Calculated properties

Within BEEF-vdW, Zn2Hg3SSe4 (space group R3m) is found to have a cell volume (hexagonal axes) of 834.5 Å³ and a number of atoms in the cell of 30. Within SevenNet-0 (machine-learned potential), SrNbPS6 (space group P312) is found to have a cell volume of 217.5 Å³ and a number of formula units Z of 1. Within r2SCAN, TiNi5As (space group P4/mmm) is found to have a cell volume of 85.76 Å³, a number of formula units Z of 1 and a volume per atom of 12.25 Å³. MnNb5Ge2 (space group P-4m2) was studied in PET-OMat-S (machine-learned potential), where its cell volume (Z = 1) equals 130.8 Å³. Within r2SCAN, Sc2Zr2SbAs (space group I4mm) is found to have a cell volume of 257.6 Å³, a number of atoms in the cell of 12 and a volume per atom of 21.47 Å³. Within LDA, CuH4WNTe4 (space group I-4) is found to have a cell volume (22 atoms) of 415.9 Å³. Li3Sb (space group Pm-3n) was studied in MACE-MPA-0 (machine-learned potential), where its cell volume equals 143.3 Å³ and its number of formula units Z equals 2. chalcopyrite ZnSnAs2 (space group I-42d) was studied in vdW-DF2, where its cell volume equals 461.4 Å³ and its number of atoms in the cell equals 16. TaRh2 (space group Immm) was studied in HSE06, where its cell volume equals 90.42 Å³ and its number of atoms in the cell equals 6. NbRuPtTi (space group P4mm) was studied in r2SCAN, where its cell volume (Z = 1) equals 62.19 Å³. Within r2SCAN, TiMo2 (space group I4/mmm) is found to have a cell volume of 94.14 Å³ and a number of atoms in the cell of 6. Within r2SCAN, CaO is found to have a cell volume of 110.2 Å³ and a number of atoms in the cell of 8. Within MACE-MPA-0+D3(BJ) (machine-learned potential), KCuH2O2 (space group C2) is found to have a cell volume of 171.3 Å³, a number of formula units Z of 2 and a volume per atom of 14.27 Å³. Ta3WC4 (space group R-3m) was studied in PBEsol, where its cell volume (hexagonal axes, 24 atoms) equals 258.8 Å³. CsGaH4 (space group F-43m) was studied in r2SCAN, where its cell volume equals 491.4 Å³, its number of atoms in the cell equals 24 and its volume per atom equals 20.48 Å³. AlTiSe3 (space group P21/m) was studied in r²SCAN+rVV10, where its cell volume equals 230.0 Å³, its number of atoms in the cell equals 10 and its volume per atom equals 23.00 Å³. Within r2SCAN, TiSiO4 (space group I41/a) is found to have a cell volume of 213.0 Å³ and a number of formula units Z of 4. HfTi3V2N6 (space group Pmm2) was studied in PBEsol, where its cell volume equals 113.2 Å³ and its number of atoms in the cell equals 12. Li7Cu (space group Fm-3m) was studied in BEEF-vdW, where its cell volume equals 548.3 Å³, its number of formula units Z equals 4 and its volume per atom equals 17.13 Å³. Hg8Cd7TiTe8S8 (space group P1) was studied in r²SCAN+rVV10, where its cell volume equals 946.6 Å³, its number of formula units Z equals 1 and its volume per atom equals 29.58 Å³. Within PBEsol, Cd4S2SeTe (space group R3m) is found to have a cell volume (hexagonal axes, 24 atoms) of 665.6 Å³. Ca2CoAs2O8 (space group C2/m) was studied in PBE+U, where its cell volume equals 380.4 Å³ and its number of atoms in the cell equals 26. Within r2SCAN, Sr3CaMg2 (space group P4/mmm) is found to have a cell volume of 247.7 Å³ and a number of atoms in the cell of 6. Within MS0, Rb2SnCd2Te4 (space group C2/m) is found to have a cell volume (Z = 2) of 662.5 Å³.